Simulation summary

Formula, Symmetry, Case, Functional, Remark, Result
empressite (AgTe), -, -, r²SCAN+rVV10 shifted to the HSE06 gap, -, refractive index na at 589 nm 4.17; refractive index along the b axis at 589 nm 4.44; RI at 589 nm (along c) 4.10
RbSbTe2, "R-3m, no. 166", -, HSE06, -, calculated smallest valence-to-conduction band gap at the same k-point 1.627 eV
Sc2La2BaO7, "P4_2/mnm, no. 136", "O-site vacancy, site 8j at 0.3 0.3 0.29", r²SCAN with HSE06 band edges, further charges may be stable, no. of unpaired e⁻ (charge +2) 0.00; no. of unpaired e⁻ (charge +1) 1; no. of unpaired e⁻ (charge 0) 0.00
CSe2, "P4_2/mnm, no. 136", -, SCAN+rVV10, -, calculated Eg 2.42 eV
UAg2Cs3Br9, "P-3m1, no. 164", -, r²SCAN+U, -, electron effective mass m* 9.30 mₑ
Ga5AgMg2, "I4/mmm, no. 139", -, r2SCAN, -, ratio of absorption cross-section to particle volume for a small sphere suspended in water at wavelengths of 400 to 700 nm 5.3 μm²/μm³; ratio of absorption cross-section to particle volume for a small sphere suspended in water at wavelengths of 700 to 1350 nm 1.2 μm²/μm³
CrY2N, "C2/m, no. 12", -, HSE06, -, net magnetic moment μ 0.81 μB per atom
Hf4Se, "I-42d, no. 122", -, r2SCAN, "metallic, and in good metals electrons carry most of the heat", bulk/shear modulus ratio 2.25; longitudinal elastic wave velocity (vl) 3.94 km s⁻¹; vt 2.08 km s⁻¹; Debye-averaged speed of sound 2.32 km s⁻¹; Debye temperature (ΘD) 250 K; theoretical minimum κL 0.59 W/(m·K)
NiFe3Ti4, "Pmmm, no. 47", -, r2SCAN, -, imaginary dielectric function ε2 (interband only) at 3 eV 21; imaginary dielectric function ε2 (interband only) at 5 eV 12
Hf4GePN2, "P-6m2, no. 187", "(11-20) face, 6.6 Å film", PBEsol, -, DOS within ~0.2 eV of EF 0.526 states/eV per atom
In11Mg18, "Cm, no. 8", -, r2SCAN, -, V/N 23.1 A^3/atom
Pt2SrGe, "R-3m, no. 166", -, r2SCAN, -, DOS within ~0.4 eV of EF 0.412 states/eV per atom
PuK2CsCl6, "R3, no. 146", -, r²SCAN+U, -, electron occupation of the 5p subshell per cesium atom 6.0; normalized first moment of the occupied Cs 5p projected density of states about the VBM -7.64 eV; electron occupation of the 3p subshell per potassium atom 6.0; normalized first moment of the occupied K 3p projected density of states about the VBM -12.83 eV; electron occupation of the 6d subshell per plutonium atom 1.8; electron occupation of the 5f subshell per plutonium atom 5.2
BiNa3S4, "I-42m, no. 121", -, PET-OMAD-S (machine-learned potential), -, lowest q = 0 optical phonon frequency ν_opt (minus sign if imaginary) 59.47 cm⁻¹
Fm-3m Au(110) on R-3m RbTmS2(10-14), -, -, r²SCAN+rVV10, this method failed a lab check: work of separation, interfacial work of separation 1.09 J m⁻²
SnAl2Se4, "Cccm, no. 66", -, r²SCAN+rVV10, -, mean Bader charge on aluminum atoms 2.22 e; mean Bader charge on tin atoms 1.06 e; mean Bader charge on selenium atoms -1.38 e